First-principles data

We ran r2SCAN on BaPd2AsP (I4/mmm) and found that its unscreened plasma energy of free electrons is 4.32 eV, its least unscreened plasma energy over polarisations is 2.56 eV, its lowest plasmon is 12.75 eV, its sunlight absorbed by an opaque piece is 49 %, its daylight through a 10 nm film is 43 % and its width of hyperbolic range is 0.00 eV.
When MgNbRu₂ (P4/mmm, No. 123) is calculated with r2SCAN, the unscreened plasma energy of free electrons is 5.61 eV, the least unscreened plasma energy over polarisations is 5.06 eV, the lowest plasmon is 15.23 eV, the sunlight absorbed by an opaque piece is 42 %, the daylight through a 10 nm film is 11 % and the width of hyperbolic range is 0.00 eV.
When CaY₂Au₃In₃ (Amm2, No. 38) is calculated with r2SCAN, the unscreened plasma energy of free electrons is 3.80 eV, the least unscreened plasma energy over polarisations is 2.68 eV, the lowest plasmon is 11.97 eV, the plasmonic quality −ε1/ε2 at 633 nm is 0.09, the sunlight absorbed by an opaque piece is 41 % and the daylight through a 10 nm film is 25 %.
We ran r2SCAN on HfPtZn2 (Cmcm) and found that its unscreened plasma energy of free electrons is 4.15 eV, its least unscreened plasma energy over polarisations is 3.52 eV, its lowest plasmon is 14.51 eV, its plasmonic quality −ε1/ε2 at 633 nm is 0.28, its sunlight absorbed by an opaque piece is 40 % and its daylight through a 10 nm film is 26 %.
We ran r2SCAN on W6Fe6C (Fd-3m) and found that its unscreened plasma energy of free electrons is 2.28 eV, its plasmonic quality −ε1/ε2 at 633 nm is 0.09, its sunlight absorbed by an opaque piece is 37 %, its daylight through a 10 nm film is 17 % and its mean interband ε2 from 800 to 2500 nm is 62.
We ran r2SCAN on Zr₂PtGe (P2₁/m, No. 11) and found that its unscreened plasma energy of free electrons is 3.67 eV, its least unscreened plasma energy over polarisations is 2.94 eV, its lowest plasmon is 16.47 eV, its sunlight absorbed by an opaque piece is 47 %, its daylight through a 10 nm film is 30 % and its width of hyperbolic range is 0.00 eV.